First-principles data

Formula, Symmetry, System, Method, Result
ScMn0.722Ag0.278Ge, P-62m, disordered solid solution, r²SCAN, E_f -0.65 eV per atom
KLiTeI6, P312, -, r2SCAN+rVV10, in-plane (ab) electron effective mass 1.5 m_0; me* along c 0.79 m_0